According to HISS, YFe2Ga2C [P4/mmm] has a density of electronic states g(E) within roughly 0.2 eV on either side of the Fermi level of 0.245 states/eV per atom, a Hill-averaged shear modulus GH of 123.0 GPa, a VRH-averaged elastic modulus E of 298.5 GPa, an elastic constant C11 of 360.4 GPa, an elastic constant C12 of 140.3 GPa and an elastic constant C13 of 88.98 GPa.
At the r2SCAN+rVV10 level, RbAg2TeCl8 [P-1] shows a ΔHf of -0.94 eV atom⁻¹.